{"compound": "Nb₂NiS₅ (niobium nickel sulfide)", "space_group": "Cmcm, #63", "method": "r2SCAN+rVV10", "mean atoms-in-molecules (AIM) basin volume for Ni [Å^3]": 11.2, "mean atoms-in-molecules (AIM) basin volume for Nb [Å^3]": 11.8, "mean atoms-in-molecules (AIM) basin volume for S [Å^3]": 24.5}
{"compound": "2H-TaTe2", "space_group": "P63/mmc", "method": "HSE06+D3(BJ)", "ΔHf [eV per atom]": -0.4}